DFT results

Compound	Space group	Theory	Remark	Pugh's ductility index (B/G)	v$_{l}$ [km s⁻¹]	v$_{t}$ [km s⁻¹]	Average elastic wave velocity v$_{m}$ [km s⁻¹]	θ$_{Debye}$ [K]	Minimal lattice thermal conductivity (k$_{min}$) [W/mK]
monoclinic Al3 Fe2 La3	C2/m	r2SCAN	metallic, and in good metals electrons carry most of the heat	2.08	4.08	2.21	2.47	256	0.58
monoclinic Ca6 O1 Si2	P2$_{1}$/c	r2SCAN	-	1.17	5.77	3.65	4.01	409	0.85